Computed values

## ReIr₃ (space group P6₃/mmc)
PET-OMat-S (machine-learned potential) results
unit cell volume: 116.5 Å³
number of atoms in the cell: 8

## Al₃PAs₂ (space group Cm)
PET-OMat-S (machine-learned potential) results
unit cell volume: 542.6 Å³
number of atoms in the cell: 24

## Ba₅GeN₂ (space group P6̄2c)
r2SCAN meta-GGA results
unit cell volume: 1609 Å³
number of atoms in the cell: 48

## Rh5Ni (space group P4/mmm)
SevenNet-l3i5 (machine-learned potential) results
unit cell volume (6 atoms): 83.02 Å³